Task: estimate the rev-vdW-DF2 result for BaSn2N2 (R-3m).
Answer: unit cell volume (hexagonal axes) 302.4 Å³ and number of atoms in the cell 15

Task: estimate the r2SCAN result for Al2 Ga3 O12 Sc3 (Ia-3d).
Answer: unit-cell volume (160 atoms) 1654 Å³

Q: What does r2SCAN give for Ba2 Cu3 P3 (Immm)?
A: The unit cell volume is 643.6 Å³, the number of formula units Z is 4 and the volume per atom is 20.11 Å³.

Q: What does PBEsol give for Pd1 Pt1 Sn8 (C222)?
A: The unit cell volume (20 atoms) is 470.3 Å³ and the volume per atom is 23.51 Å³.

Task: estimate the r2SCAN result for YIr2O6 (P-31m).
Answer: volume of the conventional unit cell (9 atoms) 112.1 Å³

Task: estimate the MEAM (force field) result for MoPd (Pm-3m).
Answer: unit-cell volume (2 atoms) 30.14 Å³

Q: What does PBE give for Al2 Ga1 N3 (Cm)?
A: The volume of the conventional unit cell is 264.1 Å³ and the number of atoms in the cell is 24.

Task: estimate the r2SCAN result for Cd1 O6 Ti1 W1 (P312).
Answer: unit cell volume (9 atoms) 108.8 Å³

Q: What does mBEEF give for SrBiSeS (R3m)?
A: The cell volume V (hexagonal axes, 12 atoms) is 344.5 Å³ and the volume per atom is 28.71 Å³.

Task: estimate the r2SCAN result for Ge1 O4 Sn1 (I4₁/amd).
Answer: volume of the unit cell 274.8 Å³ and number of formula units Z 4

Q: What does MACE-MPA-0 (machine-learned potential) give for Bi4 Lu2 O9 (C2/m)?
A: The cell volume is 476.5 Å³ and the number of formula units Z is 2.

Q: What does LDA give for S2 Ta1 (Pa-3)?
A: The unit cell volume is 212.6 Å³, the number of formula units Z is 4 and the volume per atom is 17.72 Å³.